Simulation summary

When thiospinel MgCr2S4 is calculated with r²SCAN, the total spin moment per formula unit is 6.00 μB.

We ran GGA-PBE on H6Si5O7 [C2, No. 5] and found that its total spin moment per formula unit is 0.00 μB.

We ran HSE on Fe8N [I4/mmm, No. 139] and found that its total spin moment per formula unit is 21.82 μB.

When Tb2PtGa4Si2 [I4/mmm] is calculated with r²SCAN (remark: 4f moments left out), the total spin moment per formula unit is 0.00 μB.

We ran r2SCAN+rVV10 on PbTe2F10 [P-4m2, No. 115] and found that its total spin moment per formula unit is 0.00 μB.

We ran DFT-LDA on CuMn2BiTe4 [Cm, No. 8] (remark: another spin order may be lower) and found that its total spin moment per formula unit is 9.97 μB.

We ran DFT-LDA on Ti2VS2Se4 [P3m1, No. 156] (remark: another spin order may be lower) and found that its total spin moment per formula unit is 0.76 μB.

When TaVS2 [R-3m, No. 166] is calculated with GGA-PBE (remark: doubtful; another spin order may be lower), the total spin moment per formula unit is 0.66 μB.

We ran r²SCAN on Ni6IrPt [P4/mmm, No. 123] and found that its total spin moment per formula unit is 6.13 μB.

We ran GGA-PBEsol on BaAg2VSe2S2 [C2, No. 5] (remark: another spin order may be lower) and found that its total spin moment per formula unit is 1.01 μB.

When Ag3ZnIn [P-1, No. 2] is calculated with r²SCAN, the total spin moment per formula unit is 0.00 μB.

When KCaI3 [Cmcm] is calculated with vdW-DF-cx, the total spin moment per formula unit is 0.00 μB.